SevenNet-0 (machine-learned potential) predicts that PbCdSn2Se4 [Pmmm] has a conventional cell volume of 216.9 Å³ and a number of formula units Z of 1. MS1 gives CaZnAl intermetallic [F-43m] a conventional cell volume (Z = 4) of 291.3 Å³. HSE12s+SOC gives SrNi3ZnAl [P2/m] a conventional cell volume of 95.30 Å³, a number of atoms in the cell of 6 and a volume per atom of 15.88 Å³. MACE-MPA-0 (machine-learned potential) gives Sr2MgB2O6 [C2/m] a conventional cell volume (Z = 2) of 259.2 Å³. r²SCAN predicts that BaPbScNbO6 [R3] has a conventional cell volume (hexagonal axes, 30 atoms) of 415.3 Å³. PBE gives Sr2ZrGeO6 [C2/m] a conventional cell volume of 254.9 Å³, a number of atoms in the cell of 20 and a volume per atom of 12.74 Å³. r²SCAN+rVV10 gives jeppeite (K2Ti6O13) [C2/m] a conventional cell volume (Z = 2) of 527.5 Å³ and a volume per atom of 12.56 Å³. HSE06 predicts that the tantalum tungsten nitride Ta5W3N8 [C2/m] has a conventional cell volume (Z = 2) of 331.1 Å³. PET-MAD-S 1.6 (machine-learned potential) gives the hafnium zirconium vanadium nitride HfZrVN3 [P3m1] a conventional cell volume (6 atoms) of 65.06 Å³ and a volume per atom of 10.84 Å³. HSE06 gives Ta5Mo2 [R-3m] a conventional cell volume (hexagonal axes) of 361.7 Å³ and a number of formula units Z of 3. PBEsol predicts that SrCa8Pd6 intermetallic [R-3] has a conventional cell volume (hexagonal axes) of 1157 Å³ and a number of formula units Z of 3. PET-MAD-S 1.6 (machine-learned potential) predicts that Sc4RhAg3 intermetallic [P4/mmm] has a conventional cell volume of 152.6 Å³ and a number of atoms in the cell of 8. r²SCAN predicts that the lanthanum tin fluoride LaSnF7 [P21/c] has a conventional cell volume (36 atoms) of 591.5 Å³ and a volume per atom of 16.43 Å³. rigid-ion Morse (force field) gives CaSn3GeO9 [C2] (remark: doubtful: it relaxed to a cell whose proportions differ from the given one's by over 8%) a conventional cell volume of 427.2 Å³ and a number of atoms in the cell of 28. MACE-MPA-0 (machine-learned potential) predicts that ReMn3Zn4 intermetallic [P4/mmm] has a conventional cell volume of 111.0 Å³, a number of formula units Z of 1 and a volume per atom of 13.87 Å³. r²SCAN gives the titanium nickel silicide TiNi2Si2 [I4/mmm] a conventional cell volume of 127.3 Å³ and a number of formula units Z of 2. PBEsol predicts that NbGa [Cmcm] has a conventional cell volume (8 atoms) of 129.4 Å³ and a volume per atom of 16.17 Å³. BEEF-vdW gives Li2BaSrBr6 [Pm] a conventional cell volume of 305.4 Å³, a number of atoms in the cell of 10 and a volume per atom of 30.54 Å³. PBE predicts that MnP-type PtGe has a conventional cell volume of 135.0 Å³, a number of atoms in the cell of 8 and a volume per atom of 16.87 Å³. rVV10 predicts that CH7N7O4 [Pc] has a conventional cell volume of 343.9 Å³, a number of formula units Z of 2 and a volume per atom of 9.049 Å³. N12 gives SrPd2Al intermetallic [Pmmn] a conventional cell volume (8 atoms) of 171.1 Å³. r²SCAN+SOC predicts that Li2PtS2 [Cmc21] has a conventional cell volume of 330.7 Å³ and a number of atoms in the cell of 20. PBEsol predicts that MnScBiFeO6 [R3] has a conventional cell volume (hexagonal axes, Z = 3) of 328.5 Å³. r²SCAN predicts that spinel CoFe2O4 [Fd-3m] has a conventional cell volume (56 atoms) of 603.2 Å³.